First-principles data

Ni3Si in No. 221 was studied in r²SCAN, where its volume of the conventional unit cell (Z = 1) equals 41.60 Å³.